Simulation summary

1. C<sub>8</sub>H<sub>20</sub>Cl<sub>4</sub>N<sub>2</sub>Pb (P2<sub>1</sub>/c), S<sub>Cl</sub> center, atomic position 4e: 0.04, 0.69, 0.22: r2SCAN+rVV10 with HSE06 band edges (remark: further charges may be stable; By its imaginary polar vibration the perfect crystal would distort at 0 K, and these numbers are for the undistorted form) zero phonon line (electron capture at charge 0) 2.18 eV, relaxation energy (electron capture at charge 0) 0.88 eV, mean phonon energy (electron capture at charge 0) 64 meV, classical barrier to nonradiative capture (electron capture at charge 0) 0.48 eV, emission peak if radiative (electron capture at charge 0) 1.30 eV, emission width at 300 K (electron capture at charge 0) 0.61 eV
2. CdBeS2 (Pna21), interstitial S: r2SCAN with HSE06 band edges zero phonon line (hole capture at charge -2) 2.74 eV, relaxation energy (hole capture at charge -2) 0.76 eV, mean phonon energy (hole capture at charge -2) 33 meV, lower bound on the Huang Rhys factor (hole capture at charge -2) 23.1, classical barrier to nonradiative capture (hole capture at charge -2) 1.30 eV, emission peak if radiative (hole capture at charge -2) 1.98 eV
3. Sr3SiO (Pnma), N on Si's site: r2SCAN+rVV10 with HSE06 band edges zero phonon line (hole capture at charge 0) 0.37 eV, relaxation energy (hole capture at charge 0) 0.32 eV, mean phonon energy (hole capture at charge 0) 28 meV, lower bound on the Huang Rhys factor (hole capture at charge 0) 11.6, classical barrier to nonradiative capture (hole capture at charge 0) 0.00 eV
4. Sr<sub>3</sub>Te<sub>2</sub>S (I4/mmm), N<sub>S</sub> center: r2SCAN+rVV10 with HSE06 band edges zero phonon line (electron capture at charge 0) 1.51 eV, relaxation energy (electron capture at charge 0) 0.69 eV, mean phonon energy (electron capture at charge 0) 17 meV, lower bound on the Huang Rhys factor (electron capture at charge 0) 39.9, classical barrier to nonradiative capture (electron capture at charge 0) 0.25 eV, emission peak if radiative (electron capture at charge 0) 0.83 eV
5. BaMg<sub>3</sub>TiN<sub>4</sub> (Cm), Li<sub>Mg</sub> center, position 2a, x/a = 0.18, y/b = 0, z/c = 0.56: r2SCAN with HSE06 band edges zero phonon line (electron capture at charge 0) 2.60 eV, relaxation energy (electron capture at charge 0) 0.53 eV, mean phonon energy (electron capture at charge 0) 55 meV, lower bound on the Huang Rhys factor (electron capture at charge 0) 9.6, classical barrier to nonradiative capture (electron capture at charge 0) 2.04 eV, emission peak if radiative (electron capture at charge 0) 2.07 eV
6. β-HfMo2O8 (C2/c), Cl on O's site, site 8f at 0.13 0.46 0.66: r2SCAN with HSE06 band edges (remark: further charges may be stable) zero phonon line (hole capture at charge 0) 2.87 eV, relaxation energy (hole capture at charge 0) 0.72 eV, mean phonon energy (hole capture at charge 0) 68 meV, classical barrier to nonradiative capture (hole capture at charge 0) 1.61 eV, emission peak if radiative (hole capture at charge 0) 2.15 eV, emission width at 300 K (hole capture at charge 0) 0.56 eV
7. orthorhombic Sr<sub>2</sub>ScGaO<sub>5</sub>, Mg<sub>Sc</sub> center: r2SCAN with HSE06 band edges (remark: further charges may be stable) zero phonon line (electron capture at charge 0) 3.52 eV, relaxation energy (electron capture at charge 0) 1.21 eV, mean phonon energy (electron capture at charge 0) 57 meV, lower bound on the Huang Rhys factor (electron capture at charge 0) 21.2, classical barrier to nonradiative capture (electron capture at charge 0) 1.09 eV, emission peak if radiative (electron capture at charge 0) 2.30 eV
8. Y<sub>3</sub>ONS<sub>2</sub> (C2/m), V<sub>S</sub> center, Wyckoff 4i, at 0.22 0 0.15 in direct coordinates: r2SCAN with HSE06 band edges (remark: further charges may be stable) zero phonon line (electron capture at charge +2) 1.72 eV, relaxation energy (electron capture at charge +2) 0.55 eV, mean phonon energy (electron capture at charge +2) 37 meV, lower bound on the Huang Rhys factor (electron capture at charge +2) 14.8, classical barrier to nonradiative capture (electron capture at charge +2) 0.62 eV, emission peak if radiative (electron capture at charge +2) 1.17 eV
9. BaTe2 (I4/mcm), I on Te's site: r2SCAN+rVV10 with HSE06 band edges zero phonon line (hole capture at charge -1) 0.57 eV, relaxation energy (hole capture at charge -1) 0.42 eV, mean phonon energy (hole capture at charge -1) 11 meV, lower bound on the Huang Rhys factor (hole capture at charge -1) 38.4, classical barrier to nonradiative capture (hole capture at charge -1) 0.01 eV
10. cubic yttrium oxide (Ia-3), Si<sub>O</sub> center: HSE06 hybrid DFT zero phonon line (hole capture at charge +3) 3.31 eV, mean phonon energy (hole capture at charge +3) 54 meV, emission peak if radiative (hole capture at charge +3) 2.38 eV
11. CuAu-ordered InAlAs2 (P-4m2), Fe on In's site: r2SCAN+rVV10 with HSE06 band edges zero phonon line (hole capture at charge -1) 0.85 eV, relaxation energy (hole capture at charge -1) 0.08 eV, emission peak if radiative (hole capture at charge -1) 0.78 eV, emission width at 300 K (hole capture at charge -1) 0.15 eV
12. Li<sub>2</sub>Ti<sub>6</sub>O<sub>13</sub> (lithium hexatitanate) (C2/m), O<sub>i</sub> center: r2SCAN with HSE06 band edges zero phonon line (electron capture at charge +1) 3.04 eV, relaxation energy (electron capture at charge +1) 1.72 eV, mean phonon energy (electron capture at charge +1) 72 meV, lower bound on the Huang Rhys factor (electron capture at charge +1) 23.8, classical barrier to nonradiative capture (electron capture at charge +1) 0.25 eV, emission peak if radiative (electron capture at charge +1) 1.32 eV
13. Ba<sub>2</sub>MgB<sub>6</sub>O<sub>12</sub> (R-3), Mg<sub>Ba</sub> center: r2SCAN with HSE06 band edges zero phonon line (electron capture at charge +1) 5.66 eV, relaxation energy (electron capture at charge +1) 1.31 eV, mean phonon energy (electron capture at charge +1) 113 meV, classical barrier to nonradiative capture (electron capture at charge +1) 3.63 eV, emission peak if radiative (electron capture at charge +1) 4.36 eV, emission width at 300 K (electron capture at charge +1) 0.92 eV
14. 1T-platinum disulfide (P-3m1), F<sub>S</sub> center: r2SCAN+rVV10 with HSE06 band edges zero phonon line (electron capture at charge +1) 0.76 eV, relaxation energy (electron capture at charge +1) 0.07 eV, emission peak if radiative (electron capture at charge +1) 0.69 eV, emission width at 300 K (electron capture at charge +1) 0.15 eV
15. BaSi4O9 (P321), N on O's site, site 6g at 0.11 0.79 0.33: r2SCAN with HSE06 band edges (remark: further charges may be stable) zero phonon line (electron capture at charge 0) 3.91 eV, relaxation energy (electron capture at charge 0) 1.51 eV, mean phonon energy (electron capture at charge 0) 87 meV, lower bound on the Huang Rhys factor (electron capture at charge 0) 17.4, emission peak if radiative (electron capture at charge 0) 2.41 eV
16. SiSe<sub>2</sub> (silicon diselenide) (I-42d), Ni<sub>Si</sub> center: r2SCAN+rVV10 with HSE06 band edges zero phonon line (hole capture at charge -2) 1.95 eV, relaxation energy (hole capture at charge -2) 0.27 eV, mean phonon energy (hole capture at charge -2) 32 meV, lower bound on the Huang Rhys factor (hole capture at charge -2) 8.4, classical barrier to nonradiative capture (hole capture at charge -2) 2.64 eV, emission peak if radiative (hole capture at charge -2) 1.68 eV